## Ni2Co3Te3O16 (Cm, monoclinic)
r2SCAN+U results
hole mass along the a-axis: 1.7 m₀
hole effective mass along [010]: 8.9 m₀

## SrHfP2O8 (P-3)
DFT-r2SCAN results
remark: without LO-TO splitting
highest phonon wavenumber at q = 0 (without LO–TO splitting): 1205 cm^-1

## La4SbNSe2 (Cmcm, orthorhombic)
r2SCAN+rVV10 results
reflectance at 450 nm: 31 %
reflectance at 550 nm: 27 %
reflectance at 633 nm: 26 %
reflectance at 650 nm: 26 %

## Nb4FeGa (P4/mcc, tetragonal)
DFT-r2SCAN results
volume per atom: 17 Å^3/atom

## Tl4InSbCl12 (P4/mmm)
r2SCAN+rVV10 results
effective hole mass parallel to the ab plane: 1.5 m₀
hole effective mass along the c axis: 5.6 m₀

## Co2Ni (Pnma, orthorhombic), double counting: fixed, kelvin: 600
PBEsol+DMFT at 600 K with a fixed double counting, paramagnetic results
E_g (DMFT, paramagnetic): 0.0 eV
effective mass enhancement from dynamical mean-field theory: 2.20
Sommerfeld coefficient γ per formula unit from DMFT: 58.6 mJ/(mol K²)
largest persistent on-site moment along one axis in the paramagnetic DMFT solution: 0.90 μB
largest equal-time local moment ⟨m_z²⟩^(1/2) from dynamical mean-field theory (DMFT): 1.64 μB

## Sr4Bi2O9 (P21/c, monoclinic), N_O, Wyck. 4e, frac. coords [0.23, 0.54, 0.47]
r2SCAN with HSE06 band edges results
number of unpaired electrons per defect of charge +3: 0.00
number of unpaired electrons per defect of charge +2: 1
number of unpaired electrons per defect of charge -1: 0.00

## α-sodium azide
DFT-r2SCAN results
V_zz at the Na nucleus: 0.29 ×10²¹ V/m²
EFG asymmetry (Na): 0.62
abs(C_Q) for Na: 0.724 MHz
highest-frequency Na NQR line: 0.384 MHz